YPd4Cu2Si in R-3m, -1.5% (0001) biaxial strain; DFT (PBEsol); average volume per atom 15 Å3/atom
GeSi5 in Cc, B substituting for Si (site 3 of 5), 1 in 60; r2SCAN meta-GGA; lattice parameter a 6.679 Å; b lattice parameter 11.57 Å; c-axis length 6.682 Å; average distance from the impurity site to the 4 nearest atoms 2.080 Å; volume change per atom -1.264 %
Ba2Zr2Si3O12 in P213; r2SCAN meta-GGA; average electron effective mass 1.80 m_e
PdCrTiO6 in P42nm, transition: Curie; HSE06 fit to orders; Curie–Weiss temperature Θ_CW from a spin-model fit to HSE06 energies of magnetic orders -12 K
Ca3Pb(CO3)4 in R32; r2SCAN meta-GGA; zz component of the Ca electric-field-gradient tensor in its principal axis system -1.28 ×10²¹ V/m²; Ca-site field-gradient asymmetry parameter 0.14; magnitude of C_Q(Ca) 1.26 MHz; frequency of the uppermost Ca NQR line 0.270 MHz; zz component of the Pb electric-field-gradient tensor in its principal axis system -7.84 ×10²¹ V/m²; Pb-site field-gradient asymmetry parameter 0.00
amorphous In60Ga40 oxide; r2SCAN with HSE06's shift (remark: a learned potential made the glass); refractive index at a wavelength of 633 nm 2.058
Sn5Se6(001) slab in C2/m, outermost layer a half-occupied layer of Sn, subsurface Se; r2SCAN+rVV10; direction-averaged surface stress (tensile positive) 0.3 N/m
Cu2MnGeS4 in Pmn21; r2SCAN meta-GGA; magnitude of C_Q(Mn) 11.8 MHz; frequency of the uppermost Mn NQR line 3.54 MHz; zz component of the Ge electric-field-gradient tensor in its principal axis system 0.44 ×10²¹ V/m²; Ge-site field-gradient asymmetry parameter 0.55; magnitude of C_Q(Ge) 2.08 MHz; frequency of the uppermost Ge NQR line 0.338 MHz
Pt8Ga2As in P4/mmm; r2SCAN meta-GGA; calculated E_gap 0.0 eV
Rb2NbF6 in P-3m1; r2SCAN meta-GGA; magnetization M 0.0 μB/atom
LaZnGe in I41md; r2SCAN meta-GGA; mean net atomic charge of La from Bader analysis 1.48 e; mean net atomic charge of Zn from Bader analysis -0.34 e; mean net atomic charge of Ge from Bader analysis -1.15 e
IGZO in R3m, Be_In center; r2SCAN with HSE06 band edges (remark: further charges may be stable); zero-phonon line for electron capture in charge state 0 2.03 eV; Franck–Condon shift for electron capture at charge 0 1.00 eV; average phonon energy ⟨ħω⟩ for electron trapping at a defect of charge 0 51 meV; lower-bound Huang-Rhys factor for capture of an electron by the defect with charge 0 19.6; classical barrier height E_b for radiationless electron capture at defect charge 0 0.26 eV; emission maximum assuming radiative electron capture by a center of charge 0 1.03 eV
P2O5 in Fdd2; r2SCAN meta-GGA; minimum P–O interatomic distance 1.45 Å
CsCuSc2S4 in Cmcm; r2SCAN meta-GGA; electron occupation of the 5p subshell per cesium atom 6.0; occupied Cs 5p band center relative to the valence band maximum -8.14 eV; electron occupation of the 3d subshell per copper atom 9.7; occupied Cu 3d band center relative to the valence band maximum -2.13 eV; electron occupation of the 3d subshell per scandium atom 1.6; electron occupation of the 3p subshell per sulfur atom 4.9
Y3AlO6 in Cmc21, Y_i center; r2SCAN with HSE06 band edges; zero-phonon line for hole capture in charge state +2 4.37 eV; lattice relaxation energy for hole capture by the +2 charge state 0.88 eV; mean phonon energy ħω for hole capture at q = +2 61 meV; lower-bound Huang-Rhys factor for capture of a hole by the defect with charge +2 14.5; classical NMP hole-capture barrier (initial charge state +2) 3.43 eV; emission peak energy for radiative hole capture in charge state +2 3.48 eV
Ni2HfO5 in P-1; r2SCAN+U; E_f -1.9 eV/atom